Within DFT-PBE, Al3Pt8Sc5 in Pm-3m is found to have a mass per unit volume of 11.55 g/cm^3, an E_compound − E_competing phases of 27 meV per atom, a cohesive energy (E_coh) of 5.82 eV atom⁻¹ and an electronic DOS g(EF) of 0.49 per eV per atom.
Within hybrid DFT (HSE06), In2AlP3 in I-4m2 is found to have a computed bandgap of 2.19 eV.
In experiments on Ca4Al6O13 (I-43m), the density is 2.5 g/cm³ (sodalite type, single crystal, directly measured density). Ca4Al6O13 (tetracalcium trialuminate) in I-43m was studied in DFT (r2SCAN), where its mass per unit volume equals 2.59 g/cm^3 and its cohesive energy (E_coh) equals 6.19 eV atom⁻¹.
Within WC, ScIn2N3 in P-3m1 is found to have an electron band mass of 0.16 mₑ.